Am4O3Br4 [Pmm2] was studied in HSE06 hybrid DFT, where its computed single-spin-channel band gap equals 4.47 eV. Pu3HgRb4S8 [R-3m] was studied in HSE06 hybrid DFT, where its computed single-spin-channel band gap equals 2.12 eV. Within HSE06 hybrid DFT, Np2CrRb2S6 [C2/m] is found to have a computed single-spin-channel band gap of 3.65 eV. Mn2La2RaO7 [I4/mmm] was studied in HSE06 hybrid DFT, where its computed single-spin-channel band gap equals 4.37 eV.